Computed values

- Ir6Sn5B2 (#189): LDA volume of the unit cell (Z = 1) 208.5 Å³, volume per atom 16.04 Å³
- Cd4MgSe5 (I-4m2): LDA volume of the unit cell 544.3 Å³, number of atoms in the cell 20
- cubic perovskite PbTiO3: r2SCAN+rVV10 unit-cell volume 60.69 Å³, number of formula units Z 1
- inverse spinel Mg2SnO4 (#74): PET-MAD-S 1.6 (machine-learned potential) unit cell volume (Z = 4) 322.9 Å³
- W2Zr2Se3Te5 (P3m1): rev-vdW-DF2 unit cell volume (12 atoms) 309.9 Å³
- LiNiO2 (#14): r2SCAN+rVV10 cell volume (8 atoms) 65.92 Å³
- Nb2Ga (#139): PET-MAD-S 1.6 (machine-learned potential) cell volume 104.0 Å³, number of formula units Z 2
- fluorite-type SrCl2 (#225): PBEsol cell volume V (12 atoms) 330.9 Å³